First-principles data

Formula, Space group, Theory, Energy offset between the first and second valence bands [eV]
Y3ScO6, R-3, r²SCAN, 0.00